Simulation summary

AlCaGeH (P3m1) by DFT (PBE) -> cell volume (Z = 1) 71.72 Å³
SrAgAsS4 (I-4) by DFT (PBEsol) (remark: doubtful: it relaxed to a cell whose proportions differ from the given one's by over 8%) -> unit cell volume (Z = 2) 384.5 Å³, volume per atom 27.47 Å³
RbTa2O5 (Cmmm) by DFT (PBEsol) -> cell volume V (Z = 2) 201.6 Å³
ZrSe2 (R-3m) by r2SCAN+rVV10 -> cell volume V (hexagonal axes) 468.8 Å³, number of formula units Z 6
Ru8Zn3Te19 (Cmc21) by r2SCAN+rVV10 -> unit-cell volume 2746 Å³, number of formula units Z 4
Sb3AlP3As (Amm2) by DFT (PBEsol) -> cell volume V (Z = 2) 332.4 Å³, volume per atom 20.77 Å³
NiCoCaP2 (I-4m2) by AM05 -> conventional cell volume (Z = 2) 136.9 Å³
Ga2YLaO6 (P4/mmm) by DFT (PBEsol) -> volume of the unit cell (10 atoms) 112.1 Å³